DFT results

1. Y₂Pt₄AgGa₃ (P4̄m2): DFT-r2SCAN Im ε_inter at ħω = 3 eV 8.7, Im ε_inter at ħω = 5 eV 6.8
2. cubic hafnium nitride (100)/B2 HoMg(110) junction: r2SCAN+rVV10 work of separation 2.37 J/m², shortest nearest-neighbour distance across the interface 2.38 Å, contact potential difference Φ(film) − Φ(substrate) -1.58 eV
3. SbAs₃ (Cm): r2SCAN+rVV10 shear modulus G 17 GPa, modulus of elasticity in tension 43 GPa
4. PdRuO4 (Cmmm): DFT-r2SCAN largest local spin moment inside an integration sphere 0.98 Bohr magnetons
5. InSn₂Br₅ (Fmmm), Zn_In, 1 in every 4 substituted: PET-OMat-S (machine-learned potential) (remark: doubtful: the cell's symmetry or starting geometry may have kept it from a lower structure) substitution energy 1.79 eV
6. Ag₂ZnSiTe₄ (I4̄), temperature: 300, bands: hse06, carriers: electrons, doping: 19: r2SCAN's bands fitted to HSE06's (with spin-orbit coupling) input bandgap (HSE06+SOC) 1.33 eV
7. Hf₂NiSi₃ (Fmmm): DFT-r2SCAN σ_abs/V for a small spherical nanoparticle in water at λ = 400–700 nm 10 μm²/μm³, σ_abs/V for a small spherical nanoparticle in water at λ = 700–1350 nm 4.9 μm²/μm³
8. gamma-Y₂Si₂O₇, In_Si, 1 in every 8 substituted: DFT-r2SCAN unit cell dimension a 4.797 Å, unit cell dimension b 10.95 Å, c-axis lattice parameter 5.638 Å, mean dopant–neighbour distance over the 4 closest atoms 2.025 Å, relative change in mean atomic volume 3.736 %
9. TaRuNiZn (F-43m): SevenNet-l3i5 (machine-learned potential) G_VRH 29.70 GPa, Young's modulus E in the Hill approximation 85.06 GPa, stiffness matrix element C11 219.4 GPa, stiffness matrix element C12 203.9 GPa, stiffness matrix element C44 66.34 GPa, Poisson's ratio νH in the Hill approximation 0.432
10. Zr₆MoIr₅ (Cmmm), 193Ir Mössbauer spectrum: DFT-r2SCAN average isomer shift relative to Ir metal 1.54 mm/s
11. YNi₂Ge (P6₃/mmc): SOGGA (remark: doubtful: it includes the strain energy of another functional's geometry) heat of formation -0.64 eV atom⁻¹
12. HfSb₂ (111) surface (I4/mcm): r2SCAN+rVV10 work function Φ 4.56 eV
13. LaRhCuSn₂ (P2₁/m): DFT-r2SCAN partial DOS of La 5d states at EF per eV and La atom 0.69, partial DOS of La 4f states at EF per eV and La atom 0.10, partial DOS of Rh 4d states at EF per eV and Rh atom 0.49, partial DOS of Cu 3d states at EF per eV and Cu atom 0.096, partial DOS of Sn 5s states at EF per eV and Sn atom 0.039, partial DOS of Sn 5p states at EF per eV and Sn atom 0.40
14. RbLiZn2O3 (P42/mnm): DFT-r2SCAN low-frequency dielectric constant 9.5
15. KBa₂PaS₅ (Immm): r2SCAN+rVV10 energy above hull (E_hull) 60 meV atom⁻¹, atomization energy per atom 5.13 eV atom⁻¹, calculated density 4.04 g/cc, formation energy E_f calculated with spin–orbit coupling (SOC) -2.068 eV atom⁻¹
16. LiWSbO₆ (Pbcn): DFT-r2SCAN band gap pressure coefficient 35.6 meV/GPa, calculated band gap volume deformation potential -3.18 eV, calculated direct-gap volume deformation potential aV -3.18 eV, bulk modulus (K) 89.2 GPa